Calculated properties

Compound & Space group & Theory & Spin splitting between the valence band edges [eV] & Opposite-spin CBM relative to the overall CBM [eV] \\
\hline
Ag2RuF6 & P42/mnm & r2SCAN & 0.48 & 1.37 \\
palladium(II) fluorosulfate & P-3 & r²SCAN+rVV10 & 0.64 & 3.09 \\
Rb2PbPuBr8 & P2/m & r²SCAN+U & 0.00 & 1.26 \\
AuIrF6 & P-1 & r²SCAN+rVV10 & 0.01 & 1.90 \\
FrNpF6 & P-1 & r²SCAN+U & 1.95 & 0.51 \\
K4La3CeTe8 & R-3m & r²SCAN+rVV10 & 0.77 & 0.12 \\
K2Mn(SO4)2·4H2O & P-1 & r²SCAN+U & 1.07 & 0.19 \\
Pb2MgPuO6 & P21/c & r²SCAN+U & 0.09 & 0.64 \\
K2NaNiF6 & I4/mmm & r²SCAN+U & 0.94 & 1.43 \\
Fr4Cu3F10 & C2/m & r2SCAN & 0.76 & 2.90 \\
KIr(HF2)F4 & P1 & r2SCAN & 0.23 & 1.72 \\
Ra2CrNpO6 & Fm-3m & r²SCAN+U & 0.57 & 0.74 \\
KLi3Fe(C2O4)3 & C2/c & r²SCAN+U & 1.10 & 0.02 \\
Cr(NH3)3Br3 & P-1 & r²SCAN+U+rVV10 & 0.03 & 1.38 \\
Cs2EuCl5 & Pnma & r²SCAN+rVV10 & 0.29 & 4.00 \\
C22H18CoN2O10 & P-1 & r²SCAN+rVV10 & 0.37 & 0.01 \\
Ca3Cu3(AsO4)4 & P21/c & r²SCAN+U & 0.01 & 0.03 \\
LiCrGe2O6 & C2/c & r²SCAN+U & 1.08 & 0.42 \\
Cu3GaV4O14 & P1 & r²SCAN+U & 0.68 & 0.88 \\
MnInF6 & P-1 & r²SCAN+U & 2.15 & 2.03 \\
NaYbAs2O7 & C2 & r2SCAN & 0.56 & 2.85 \\
Al2Am6SiS14 & P3 & r2SCAN & 0.71 & 2.62 \\
HgIn2NpCl6 & R3 & r²SCAN+U & 0.07 & 0.67 \\
PbIn2NpBr8 & P2/m & r²SCAN+U & 0.09 & 0.99 \\